Computed values

When Ta2ON2 [Pmn21, #31] is calculated with r2SCAN meta-GGA, the magnetic moment per atom is 0.00 μB per atom.
When Nb2VS3Se3 [P3m1, #156] (keeping the TaNb2S3Se3 lattice) is calculated with r²SCAN-L, the magnetic moment per atom is 0.13 μB per atom.